First-principles data

crystal  space group  method  result
Co8 Rh15 S32 Ti1  R3m, no. 160  DFT-r2SCAN  unit cell volume (hexagonal axes) 2839 Å³; number of atoms in the cell 168
C2 Cu1 Sn1 Zr4  P-6m2, no. 187  MACE-MPA-0 (machine-learned potential)  unit cell volume (8 atoms) 136.9 Å³; volume per atom 17.11 Å³
Pt7Ag  Fm-3m  DFT-r2SCAN  unit cell volume 493.8 Å³; number of formula units Z 4
Sc2SbAsS6  Pm  HSE06+D3(BJ)  unit cell volume 212.3 Å³; number of atoms in the cell 10
Ta3Cu4  I4/mmm  MACE-MPA-0 (machine-learned potential)  unit cell volume 206.0 Å³; number of atoms in the cell 14
eta-Cu2In  -  PET-OMat-S (machine-learned potential)  unit cell volume 92.27 Å³; number of formula units Z 2
Cu1 Ni1  P4/nmm, no. 129  MACE-MPA-0 (machine-learned potential)  unit cell volume 45.82 Å³; number of formula units Z 2
Ag2 Co1 Pt3 Sc2  Fmmm, no. 69  PET-OMat-S (machine-learned potential)  unit cell volume 516.5 Å³; number of formula units Z 4
SnSiGe2  Pmn21  DFT-r2SCAN  unit cell volume 198.3 Å³; number of formula units Z 2; volume per atom 24.79 Å³
Nb3Ti3Ge2Si  P-62m  PET-OMat-S (machine-learned potential)  unit cell volume 147.6 Å³; number of formula units Z 1
Ba1 Co5 La2 Ni1 Si6  I-4m2, no. 119  DFT-r2SCAN  unit cell volume 516.9 Å³; number of formula units Z 2; volume per atom 17.23 Å³
wurtzite InAs  P63mc  SCAN0  unit cell volume (4 atoms) 110.5 Å³
Cd1 Ge1 Se3  I-42d, no. 122  r2SCAN+rVV10  unit cell volume (40 atoms) 1097 Å³; volume per atom 27.42 Å³
Fe2 O4 Y1  P2/c, no. 13  DFT-r2SCAN  unit cell volume (14 atoms) 181.9 Å³
Si7 Sn3  R3m, no. 160  DFT (LDA)  unit cell volume (hexagonal axes) 697.5 Å³; number of formula units Z 3
MgYAgCu  F-43m  DFT-PBEsol  unit cell volume (16 atoms) 306.4 Å³; volume per atom 19.15 Å³